First-principles data

formula  case  theory  remark  result
Si(001)/NiSi(001) heterointerface with Te atoms occupying Si sites  0.56·10¹⁴ at./cm²  DFT (r2SCAN)  a nearly equal site gives another shift; the contact is strongly strained; the reference site may not be converged; an idealized interface; this method failed its lab check  segregation energy (from the interior of Si) -2.17 eV; segregation energy (from the interior of NiSi) -2.29 eV
interstitial sodium atom at the interface of SiO$_2$ grown on (001)-oriented Si$_{0.5}$Ge$_{0.5}$  0.81·10¹⁴ at./cm²  DFT (r2SCAN)  a nearly equal site gives another shift; an idealized interface; this method failed its lab check  segregation energy (from the interior of Si0.5Ge0.5) -2.18 eV
oxygen occupying the arsenic site at the boundary between the In$_{0.25}$Ga$_{0.75}$As layer and the underlying GaAs(001)  1.56·10¹⁴ at./cm²  DFT (r2SCAN)  -  segregation energy (from the interior of GaAs) -0.32 eV; segregation energy (from the interior of In0.25Ga0.75As) 0.05 eV; partition energy (inside In0.25Ga0.75As less inside GaAs) -0.36 eV
interfacial antimony impurity on silicon lattice sites, epitaxial CoSi$_2$(111) on Si(111), type B  1.95·10¹⁴ at./cm²  hybrid DFT (HSE06)  the contact is strongly strained; a lone dopant may differ; an idealized interface; the same calculation in r2SCAN failed its lab check  segregation energy (from the interior of Si) -0.88 eV; segregation energy (from the interior of CoSi2) -0.95 eV; partition energy (inside CoSi2 less inside Si) 0.07 eV